Calculated properties

With r²SCAN+SOC, we obtain for monoclinic TcRb2I4Br2 in C2/m, no. 12 an orbital moments (spins along b, Br) of 0.001 μB.